Computed values

Q: What does ωB97X give for Cd2SSe3TeZn3 (space group Cm)?
A: The calculated Eg^dir is 5.898 eV.

Q: What does HSE06+D3(BJ) give for S2SeSn2Te (space group Pm)?
A: The calculated Eg^dir is 0.599 eV.